DFT results

When BaPt5 (P6/mmm) is calculated with r2SCAN+D3(BJ)-ATM, the unit cell volume (6 atoms) is 115.3 Å³.
When tetragonal lanthanum dicarbide is calculated with r2SCAN+rVV10, the unit cell volume is 101.6 Å³ and the number of formula units Z is 2.